Computed values

| crystal | space group | method | remark | total magnetic moment per formula unit [μB] |
|---|---|---|---|---|
| NaNbSi2O7·3H2O | Cc | r²SCAN | - | 0.00 |
| ThSnBr6 | R-3 | r2SCAN+rVV10 | - | 0.00 |
| Se5S | C2/c | r2SCAN+rVV10 | - | 0.00 |
| Cs2InFeF6 | Fm-3m | PBE+U | - | 0.00 |
| PtCo3 | Pm-3m | optB86b-vdW+SOC | - | 5.51 |
| Rb2VF2Cl4 | C2/m | r2SCAN+D3(BJ)-ATM | other calculations of this phase find no net moment | 1.00 |
| Pr3TaO4I6 | P6_3/m | r2SCAN+rVV10 | 4f moments left out | 0.00 |
| CrSn4 | Im-3m | AM05 | another spin order may be lower | 2.55 |